First-principles data

Calculations on In2SbP (I-42d, no. 122) with r2SCAN+rVV10 yield a BTE-calculated LTC along the a axis at 300 K using r2SCAN of 13.65 W/m-K, a lattice thermal conductivity along the b axis at 300 K (BTE, r2SCAN) of 13.65 W/m-K, a κL along c at 300 K (r2SCAN-BTE) of 12.87 W/m-K, a phonon MFP at 50% of cumulative κL at 300 K from the Boltzmann transport equation with r2SCAN of 391.2 nm, a mean κ_lat at 300 K with no phonon–isotope scattering (r2SCAN phonon BTE) of 13.43 W/m-K and a fractional four-phonon contribution to the inverse lifetime of heat-carrying phonons at 300 K from Boltzmann transport theory at the r2SCAN level of 16.5 %.
Calculations on Rb2W2O3(O2)4·3H2O (P-1, no. 2) with r²SCAN yield a bulk elastic modulus of 24 GPa.
Calculations on VCoAl5 (P4/mmm) with r²SCAN yield a reflectance trough wavelength of 460 nm and a reflectance at the dip of 44 %.
With r²SCAN, we obtain for Au8Sn3 (C2/m, no. 12) a cell volume per atom of 19.7 Å3/atom.
Calculations on Ni(OH)F (R3m, no. 160) with HSE06 yield a maximum absolute local magnetic moment on Ni (atomic-sphere integration) of 1.72 μB.
With r²SCAN, we obtain for KAl3Si3O10(OH)2 (Cc, no. 9) an effective electron mass in the b direction of 0.47 m₀, an electron m* at 7° relative to the a axis of 0.48 m₀ and an electron m* at 7° relative to the a–b plane normal of 0.54 m₀.
Calculations on NaBiCd2O4 (I-4m2) with r2SCAN shifted to the HSE06 gap yield a calculated E_onset − Eg of 0.05 eV, a photon energy hν at the 10 per micron onset of direct absorption of 2.35 eV, a coefficient of direct absorption for 589 nm light of 4.8 per μm and a maximum theoretical PV efficiency for a 0.5-micrometer-thick absorber (direct absorption only) of 29.8 %.
With r2SCAN+rVV10 shifted to the HSE06 gap, we obtain for GeHTe (P-1, no. 2) a n(0) of 4.32, an electronic dielectric constant of 18.6, a refractive index at a wavelength of 589 nm of 3.31, a Δn(λ → ∞) of 2.611, a birefringence (λ = 589 nm) of 2.022 and a photon energy hν at the 1 per micron onset of direct absorption of 0.64 eV.
With r²SCAN, we obtain for the vacancy-vacancy pair (V_Si–V_N) in β-trisilicon tetranitride a metastable (-1/-2) defect level above the top of the valence band of 1.40 eV and a metastable (-2/-3) defect level above the top of the valence band of 1.92 eV.
Calculations on SiS2 (P42/nmc) with a thermal average over PBEsol's bands (fitted to HSE06's) yield a m*h,cond (HSE06 bands) of 0.950 m₀.
Calculations on the sulfur vacancy in Ag4P2S7 (C2/c, no. 15) (at (0.0, 0.37, 0.6), Wyckoff 8f, defect E_form minimized over allowed chemical potentials) with r2SCAN with HSE06 band edges (remark: further charges may be stable) yield an energy of defect formation with the Fermi level at the gap centre of 1.00 eV.
With derived from AMSET without the carriers' screening of phonons (r2SCAN's bands fitted to HSE06's, with spin-orbit coupling), and from the phonons' Boltzmann equation (r2SCAN+rVV10), we obtain for AgCuCdSiTe4 (I-4) a maximum p-type thermoelectric figure of merit at 600 K (κL scaled from 300 K) of 0.83.